First-principles data

Lu2O5Zr (space group C2/c) by r²SCAN -> bulk modulus 166 GPa
STe (space group P3_121) by r2SCAN+D4 -> bulk modulus 18 GPa
La2Ti2O7 (space group C2/m) by r²SCAN -> bulk modulus 93 GPa
YSb5O12 (space group R-3m) by r²SCAN -> bulk modulus 103 GPa
B2FeNaO6 (space group C2/c) by r²SCAN -> bulk modulus 170 GPa
CaCoGe2 (space group Cmcm) by r²SCAN -> bulk modulus 79 GPa
HfRe2 (space group P6_3/mmc) by r²SCAN -> bulk modulus 276 GPa
Ca2ZnMnO5 (space group Cmc21) by r2SCAN+U -> bulk modulus 101 GPa